At the r2SCAN level, monoclinic Ag₂SnF₆ (space group P2₁/c) shows a 44 component of the elastic stiffness tensor in Voigt notation of 8.0 GPa, a 55 component of the elastic stiffness tensor in Voigt notation of 7.9 GPa, a 66 component of the elastic stiffness tensor in Voigt notation of 6.7 GPa, a 15 component of the elastic stiffness tensor in Voigt notation of 4.8 GPa, a 25 component of the elastic stiffness tensor in Voigt notation of 3.4 GPa and a 35 component of the elastic stiffness tensor in Voigt notation of 2.2 GPa.